We ran PET-OMAD-S (machine-learned potential) on GeSi2Sn (Pm, No. 6) and found that its volume of the unit cell is 191.4 Å³ and its number of formula units Z is 2.
When S2Tl3 (Pm, No. 6) is calculated with r2SCAN+rVV10, the unit cell volume (10 atoms) is 291.4 Å³.
When CoCu5 (C2/m, No. 12) is calculated with r²SCAN, the cell volume (Z = 2) is 138.1 Å³ and the volume per atom is 11.51 Å³.
We ran r²SCAN on CaLa2O4 (Cmcm, No. 63) and found that its volume of the conventional unit cell (28 atoms) is 464.2 Å³.
When baddeleyite (zirconium(IV) oxide) is calculated with r2SCAN0, the unit cell volume (Z = 4) is 139.4 Å³.
We ran MACE-MPA-0 (machine-learned potential) on GeO4Si (Cmmm, No. 65) and found that its unit cell volume (12 atoms) is 106.4 Å³.
We ran r²SCAN on P2Ru2Y (I4/mmm, No. 139) and found that its volume of the unit cell (Z = 2) is 155.5 Å³.
We ran r²SCAN on GePt5Sb (P4/mmm, No. 123) and found that its unit-cell volume (Z = 1) is 116.1 Å³.
We ran PBEsol on CNb2Si (R-3m, No. 166) and found that its volume of the conventional unit cell (hexagonal axes, 12 atoms) is 166.7 Å³.
When RuSi2TiV (Pmc2_1, No. 26) is calculated with PBEsol, the volume of the unit cell (10 atoms) is 137.8 Å³ and the volume per atom is 13.78 Å³.
We ran r²SCAN on Ba2NiO6Ta (Fm-3m, No. 225) and found that its conventional cell volume is 518.4 Å³ and its number of atoms in the cell is 40.
We ran PBE+D3(BJ) on BrPV (P-6m2, No. 187) and found that its unit cell volume (6 atoms) is 104.4 Å³.